DFT results

BaNiIO6 (space group P312, no. 149); r2SCAN; unsigned quadrupole coupling constant (QCC) of Ni 36.8 MHz; Ni NQR frequency ν_NQR (highest line) 18.6 MHz; principal EFG component V_zz at the I site 2.05 ×10²¹ V/m²; quadrupole asymmetry parameter for iodine 0.31; unsigned quadrupole coupling constant (QCC) of I 34.2 MHz; I NQR frequency ν_NQR (highest line) 10.1 MHz
SrCaHgP2 (space group Cmc21); r2SCAN+rVV10; unsigned quadrupole coupling constant (QCC) of Ca 1.16 MHz; Ca NQR frequency ν_NQR (highest line) 0.247 MHz
ZnTi3N2 (space group P6_3/mmc, no. 194); r2SCAN; unsigned quadrupole coupling constant (QCC) of N 0.166 MHz; N NQR frequency ν_NQR (highest line) 0.125 MHz
MnCr2TaO8 (space group Cmmm, no. 65); r2SCAN+U; unsigned quadrupole coupling constant (QCC) of Cr 17.4 MHz; Cr NQR frequency ν_NQR (highest line) 9.51 MHz; principal EFG component V_zz at the Ta site 25.3 ×10²¹ V/m²; quadrupole asymmetry parameter for tantalum 0.10; unsigned quadrupole coupling constant (QCC) of Ta 1937 MHz; Ta NQR frequency ν_NQR (highest line) 415 MHz
ZrCoSi3 (space group Cmmm, no. 65); r2SCAN; unsigned quadrupole coupling constant (QCC) of Co 17.6 MHz; Co NQR frequency ν_NQR (highest line) 3.75 MHz
SbSCl (space group Pnma, no. 62); r2SCAN+rVV10; unsigned quadrupole coupling constant (QCC) of S 9.83 MHz; S NQR frequency ν_NQR (highest line) 5.56 MHz; principal EFG component V_zz at the Cl site -9.89 ×10²¹ V/m²; quadrupole asymmetry parameter for chlorine 0.22; unsigned quadrupole coupling constant (QCC) of Cl 19.5 MHz; Cl NQR frequency ν_NQR (highest line) 9.84 MHz
Zr3Ta2Ge3 (space group P6_3/mcm, no. 193); r2SCAN; unsigned quadrupole coupling constant (QCC) of Ta 1272 MHz; Ta NQR frequency ν_NQR (highest line) 273 MHz; principal EFG component V_zz at the Ge site 5.87 ×10²¹ V/m²; quadrupole asymmetry parameter for germanium 0.13; unsigned quadrupole coupling constant (QCC) of Ge 27.8 MHz; Ge NQR frequency ν_NQR (highest line) 4.63 MHz
TlTmCdCl6 (space group P-31c, no. 163); r2SCAN+rVV10; unsigned quadrupole coupling constant (QCC) of Cl 10.9 MHz; Cl NQR frequency ν_NQR (highest line) 5.76 MHz
K2MnZr2Te6 (space group C2/m, no. 12); r2SCAN+rVV10; unsigned quadrupole coupling constant (QCC) of Mn 4.61 MHz; Mn NQR frequency ν_NQR (highest line) 1.38 MHz; principal EFG component V_zz at the Zr site -1.78 ×10²¹ V/m²; quadrupole asymmetry parameter for zirconium 0.18; unsigned quadrupole coupling constant (QCC) of Zr 7.56 MHz; Zr NQR frequency ν_NQR (highest line) 2.25 MHz
ThCu4Si3 (space group P4/mmm, no. 123); r2SCAN; unsigned quadrupole coupling constant (QCC) of Cu 9.54 MHz; Cu NQR frequency ν_NQR (highest line) 4.89 MHz
Ir2TaAl (space group P4/mmm, no. 123); r2SCAN; unsigned quadrupole coupling constant (QCC) of Al 0.704 MHz; Al NQR frequency ν_NQR (highest line) 0.211 MHz
Ru2NbSn (space group I4/mmm, no. 139); r2SCAN; unsigned quadrupole coupling constant (QCC) of Nb 4.17 MHz; Nb NQR frequency ν_NQR (highest line) 0.695 MHz; principal EFG component V_zz at the Sn site -0.91 ×10²¹ V/m²; quadrupole asymmetry parameter for tin 0.00
Ag2ScGaSe4 (space group I-4, no. 82); r2SCAN+rVV10; unsigned quadrupole coupling constant (QCC) of Ga 1.26 MHz; Ga NQR frequency ν_NQR (highest line) 0.630 MHz; principal EFG component V_zz at the Se site 16.6 ×10²¹ V/m²; quadrupole asymmetry parameter for selenium 0.40
CaBiO(PO4) (space group P-1, no. 2); r2SCAN; unsigned quadrupole coupling constant (QCC) of Bi 812 MHz; Bi NQR frequency ν_NQR (highest line) 134 MHz; principal EFG component V_zz at the P site 1.39 ×10²¹ V/m²; quadrupole asymmetry parameter for phosphorus 0.84
Nb2VSe4 (space group C2/m); r2SCAN; unsigned quadrupole coupling constant (QCC) of V 0.619 MHz; V NQR frequency ν_NQR (highest line) 0.123 MHz
La4CoBi (space group C2/c, no. 15); r2SCAN; unsigned quadrupole coupling constant (QCC) of Bi 103 MHz; Bi NQR frequency ν_NQR (highest line) 16.9 MHz
CsRbPd2O4 (space group Amm2); r2SCAN; unsigned quadrupole coupling constant (QCC) of Rb 8.66 MHz; Rb NQR frequency ν_NQR (highest line) 4.57 MHz
VMnP (space group P-62m, no. 189); r2SCAN; unsigned quadrupole coupling constant (QCC) of Mn 7.30 MHz; Mn NQR frequency ν_NQR (highest line) 2.14 MHz
Sm2MnTiO6 (space group P2_1/c, no. 14); r2SCAN+U; unsigned quadrupole coupling constant (QCC) of Ti 7.94 MHz; Ti NQR frequency ν_NQR (highest line) 1.59 MHz
AcGeMoO6 (space group P312, no. 149); r2SCAN+U; unsigned quadrupole coupling constant (QCC) of O 2.30 MHz; O NQR frequency ν_NQR (highest line) 0.621 MHz
Ba2Au4GaSn3 (space group P-4m2, no. 115); r2SCAN; unsigned quadrupole coupling constant (QCC) of Ga 13.8 MHz; Ga NQR frequency ν_NQR (highest line) 6.90 MHz
Sc4NiCu2Zn (space group R-3m, no. 166); r2SCAN; unsigned quadrupole coupling constant (QCC) of Cu 0.448 MHz; Cu NQR frequency ν_NQR (highest line) 0.224 MHz; principal EFG component V_zz at the Zn site -1.12 ×10²¹ V/m²; quadrupole asymmetry parameter for zinc 0.00; unsigned quadrupole coupling constant (QCC) of Zn 3.30 MHz; Zn NQR frequency ν_NQR (highest line) 0.990 MHz
Na2HgGaF8 (space group Cmmm, no. 65); r2SCAN; unsigned quadrupole coupling constant (QCC) of Ga 33.7 MHz; Ga NQR frequency ν_NQR (highest line) 17.5 MHz
CaMo(PO4)2 (space group C2/m); r2SCAN+U; unsigned quadrupole coupling constant (QCC) of Mo 8.27 MHz; Mo NQR frequency ν_NQR (highest line) 2.36 MHz; principal EFG component V_zz at the P site -3.29 ×10²¹ V/m²; quadrupole asymmetry parameter for phosphorus 0.37